First-principles data

We ran hybrid DFT (HSE06) on tetragonal Pt$_{3}$CaSi in I4mm, no. 107 and found that its unit cell volume is 177.5 Å³ and its number of formula units Z is 2. We ran MACE-MPA-0 (machine-learned potential) on orthorhombic Co$_{3}$W in Pmmn, no. 59 and found that its unit cell volume is 92.82 Å³ and its number of atoms in the cell is 8. When hexagonal NbSiC$_{2}$ in P6$_{3}$mc, no. 186 is calculated with MACE-MPA-0 (machine-learned potential), the cell volume V (Z = 2) is 102.1 Å³ and the volume per atom is 12.77 Å³. We ran DFT (r2SCAN) on tetragonal MoNb$_{4}$Ge$_{5}$Sb$_{5}$ in P4/nmm, no. 129 and found that its volume of the conventional unit cell (Z = 2) is 568.5 Å³ and its volume per atom is 18.95 Å³. We ran r2SCAN+rVV10 on CaPdO2 in C2/m and found that its unit-cell volume (Z = 2) is 103.6 Å³. When Be2AlSbTe2 in Cmc21 is calculated with r2SCAN+rVV10, the volume of the unit cell is 589.4 Å³, the number of atoms in the cell is 24 and the volume per atom is 24.56 Å³. When trigonal Mg$_{2}$STe in P3m1, no. 156 is calculated with DFT-PBEsol, the unit cell volume is 109.9 Å³ and the number of atoms in the cell is 4. We ran DFT (r2SCAN) on cubic MnTi$_{2}$H$_{6}$ in Fm$\bar{3}$m, no. 225 and found that its cell volume is 240.8 Å³ and its number of atoms in the cell is 36. When trigonal Bi$_{2}$Au$_{6}$Ca in P3m1, no. 156 is calculated with DFT (r2SCAN), the unit cell volume is 385.4 Å³ and the number of formula units Z is 2. When hexagonal VCo$_{6}$Si$_{4}$ in P$\bar{6}$m2, no. 187 is calculated with PET-OMat-S (machine-learned potential), the cell volume is 126.9 Å³, the number of atoms in the cell is 11 and the volume per atom is 11.54 Å³. We ran PET-OMat-S (machine-learned potential) on Gd2Mn2Si5Ge in Amm2 and found that its unit cell volume is 337.8 Å³ and its number of formula units Z is 2. We ran DFT (r2SCAN) on CoLi7 in I4/mmm and found that its volume of the conventional unit cell is 288.6 Å³ and its number of atoms in the cell is 16.